Cs2NpNb3O12 [R-3m]
functional: DFT-r2SCAN
shortest Nb–O distance: 1.96 Å
shortest Np–O distance: 2.01 Å
shortest Cs–O distance: 3.25 Å

AgSnVO5 [C2/c, #15]
functional: DFT-r2SCAN
shortest V–O distance: 1.71 Å
shortest Sn–O distance: 1.98 Å
shortest Ag–O distance: 2.26 Å